Calculated properties

WPd12Al3 (space group P4/mmm)
functional: DFT (r2SCAN)
mean W Bader volume: 13.6 Å^3
mean Pd Bader volume: 16.5 Å^3
mean Al Bader volume: 7.6 Å^3

BaGa4O7 (space group C2/c)
functional: Boltzmann equation in r2SCAN
off-diagonal fraction κ_OD/κ_L at 300 K (BTE, r2SCAN): 8.34 %
r2SCAN Boltzmann-transport lattice thermal conductivity anisotropy (highest/lowest direction) at 300 K: 1.67
κ_lat along the lowest-conductivity axis (T = 300 K, BTE, r²SCAN): 3.70 W m-1 K-1
average phonon linewidth-to-frequency ratio at 300 K from the Boltzmann transport equation with r2SCAN: 1.88 %
directionally averaged lattice thermal conductivity κ_L at 300 K from the r2SCAN phonon BTE: 4.62 W m-1 K-1

Cd4BeSe5 (space group I-4)
functional: r2SCAN and r2SCAN+rVV10
n_o: 2.520
refractive index n_c (E ∥ c): 2.531

Sn3PbO8 (space group Pm), biaxially strained by -1% in the (001) plane
functional: DFT (r2SCAN)
energy at which optical absorption first reaches 10 per micrometre: 2.748 eV
reflectance R at λ = 589 nm: 17.38 %
optical constant n at 589 nm: 2.409
Im(ñ) at 589 nm: 0.205
optical constant n at 193 nm: 1.945
Im(ñ) at 193 nm: 0.698

Ce2Np2S7 (space group Imm2)
functional: DFT (r2SCAN)
3p-projected electron count per S site in the occupied bands: 4.5
occupied S 3p band center relative to the Fermi level: -2.82 eV

LiDyTe2 (space group P-3m1)
functional: r2SCAN+rVV10
remark: 4f levels left out
E above hull: 0.0 meV atom⁻¹
crystallographic density D_x: 6.27 g/cm3
formation enthalpy with spin-orbit coupling: -1.512 eV atom⁻¹

Y5AlS4 (space group I4/m)
functional: DFT (r2SCAN)
a-axis plasma energy ħω_p: 3.45 eV
plasma frequency along the b axis: 3.45 eV
c-axis plasma frequency: 4.28 eV

non-crystalline SiO0.71N0.86
functional: r2SCAN+rVV10
remark: a learned potential made the glass
average Born dynamical charge of nitrogen: -2.25 e
average Born dynamical charge of oxygen: -1.89 e
average Born dynamical charge of silicon: 3.27 e

BiScTe3 (space group R3m)
functional: r2SCAN+rVV10
C11: 72.2 GPa
C12: 20.0 GPa
C13: 16.2 GPa
C33: 43.2 GPa
C44: 18.7 GPa
C14: -7.4 GPa

stannite Cu2ZnSiTe4 (space group I-42m), at 300 K
functional: r2SCAN+rVV10
cutoff frequency for 50% of the phonon heat transport: 35 cm^-1
cutoff frequency for 90% of the phonon heat transport: 77 cm^-1

scheelite hafnium germanate, substitutional Al impurity at the Hf site (Al_Hf)
functional: hybrid DFT (HSE06)
(3+/2+) level relative to the valence band maximum: 1.20 eV
(3+/2+) level's depth below the conduction band minimum: 5.05 eV

C11H12ClN3O (space group P-1)
functional: r2SCAN+rVV10
2p-projected electron count per N site in the occupied bands: 3.4
occupied N 2p band center relative to the valence band maximum: -5.10 eV
3p-projected electron count per Cl site in the occupied bands: 5.7
occupied Cl 3p band center relative to the valence band maximum: -0.98 eV

magnesium carbonate (10−14) (calcite type)–copper (001) interface
functional: r2SCAN+rVV10
separation between the metal and substrate slabs: 2.24 Å

La5Au4In (space group P4/mmm)
functional: DFT (r2SCAN)
calculated bandgap: 0.0 eV

CrPt2Sn4 (space group R-3m)
functional: DFT (r2SCAN)
magnitude of the Cr spin magnetic moment with spin-orbit coupling: 3.56 μB
spin contribution to the total magnetic moment with SOC: 3.66 μB per formula unit

GdPdSb2 (space group P4/nmm)
functional: DFT (r2SCAN)
electronic density of states N(E_F) with SO coupling: 0.55 per eV per atom

K2PdF4 (space group C2/m)
functional: DFT (r2SCAN)
volume per atom: 17 Å3/atom

W4NbMo5 (space group P4/mmm)
functional: DFT (r2SCAN)
remark: doubtful
electronic density of states near the Fermi level (within about 0.2 eV): 0.566 states/eV per atom

Li6CuB4O10 (space group P1)
functional: DFT (r2SCAN)
E above hull: 43 meV atom⁻¹
cohesive energy of the solid: 5.47 eV atom⁻¹
crystallographic density D_x: 2.63 g/cm3

β-Al0.5Ga1.5O3/β-AlGaO3 on β-Al0.5Ga1.5O3(001)
functional: a dielectric-dependent hybrid + spin-orbit coupling
remark: this method failed a lab check: barrier for holes
ΔE_v (β-Al0.5Ga1.5O3 relative to β-AlGaO3): 0.131 eV

Ga2AlPTe3 (space group Cm)
functional: PET-OMAD-S (machine-learned potential)
volume per atom: 27 Å3/atom

Ca2Sn3O8 (space group C2/m), at T = 600 K
functional: DFT (r2SCAN)
lattice thermal conductivity κ_L of an individual 100 nm crystallite along the a axis: 2.7 W m-1 K-1
lattice thermal conductivity κ_L of an individual 100 nm crystallite along the b axis: 4.0 W m-1 K-1
c-axis κ_ph within one 100 nm crystallite: 4.3 W m-1 K-1

CuScHfSe4 (space group Imma), substitutional Mg impurity at the Sc site (Mg_Sc)
functional: hybrid DFT (HSE06)
(0/-) level relative to the valence band maximum: 0.00 eV
(0/-) level's depth below the conduction band minimum: 0.59 eV

orthorhombic dicalcium silicide(011) slab (space group Pnma)
functional: DFT (r2SCAN)
specific surface energy: 0.8 J m⁻²

LaIr2P (space group P6222)
functional: DFT (r2SCAN)
mean Bader charge on lanthanum atoms: 1.61 e
mean Bader charge on iridium atoms: -0.69 e
mean Bader charge on phosphorus atoms: -0.24 e

Li2TlRhO4 (space group P2/m)
functional: hybrid DFT (HSE06)
remark: without LO-TO splitting
ω_max(Γ): 510 cm^-1

Hf7TiO16(01-1) slab (space group P-1), top layer 2 O, then 2 O and HfTiO2, from the bulk band edges
functional: DFT (r2SCAN)
surface electron affinity χ: 3.3 eV

calcium chromate(VI) (space group I41/amd), (100) surface plane, top layer O, then CaCrO2, from the bulk band edges
functional: DFT (r2SCAN)
surface electron affinity χ: 5.3 eV

CsPb(CO3)2 (space group C2/c)
functional: DFT (r2SCAN)
intraband plasma frequency: 2.13 eV
rms Fermi velocity ⟨v_F²⟩^(1/2): 3.35 ×10⁵ m/s
ρ_0 × λ: 38.5 ×10⁻¹⁶ Ω m²
smallest intraband plasma frequency: 0.37 eV
maximum plasma frequency: 2.67 eV
ρ_0λ along the best axis: 24.7 ×10⁻¹⁶ Ω m²

C2A (space group Fmmm)
functional: DFT (r2SCAN)
mean Ca Bader volume: 11.0 Å^3
mean Al Bader volume: 3.5 Å^3
mean O Bader volume: 14.6 Å^3

MnSb3 (space group Pnma)
functional: DFT (r2SCAN)
mean Mn Bader volume: 14.4 Å^3
mean Sb Bader volume: 32.1 Å^3

Y2W2O9(101) slab (space group P21/c)
functional: DFT (r2SCAN)
specific surface energy: 0.9 J m⁻²